DFT results

Crystal  Space group  Theory  Result
La2RhPt3Ge4 (lanthanum rhodium platinum germanide)  P-4m2  PET-OMAD-S (machine-learned potential)  unit cell volume 187.9 Å³; number of atoms in the cell 10
Rb2MgCdAs2  P-4m2  PET-MAD-S 1.6 (machine-learned potential)  conventional cell volume 174.0 Å³; number of formula units Z 1
ZnCd2Sn3O6 (zinc cadmium tin oxide)  Cm  GGA-PBE  volume of the conventional unit cell 451.2 Å³; number of formula units Z 2; volume per atom 18.80 Å³
MoMnN (molybdenum manganese nitride)  Fdd2  PET-OMat-S (machine-learned potential)  unit cell volume (24 atoms) 267.2 Å³